With SOGGA, we obtain for Ta2Nb2AsP3 (space group Cm) a volume of the conventional unit cell of 251.7 Å³ and a number of atoms in the cell of 16. Calculations on AlTaO4 (space group P2/c) with DFT-r2SCAN yield a volume of the conventional unit cell (12 atoms) of 120.5 Å³ and a volume per atom of 10.04 Å³.